Formula & Space group & System & Functional & Refractive index at 589 nm with excitons \\
\hline
Sn$_2$Ge$_3$SiN$_8$ & R3m & -0.75% strain applied along the [0001] axis & HSE06+BSE & 2.557 \\
SiN$_2$ & Pa$\bar{3}$ & -2.4% biaxial strain parallel to (001) & HSE06+BSE & 2.318 \\